Formula & Symmetry & Theory & Calculated minimum direct energy gap [eV] \\
\hline
orthorhombic ordered Zr$_{0.5}$Ti$_{0.5}$SiO$_{4}$ & Immm & LDA & 1.329 \\
K2UO4 & I4/mmm & AK13 & 2.053 \\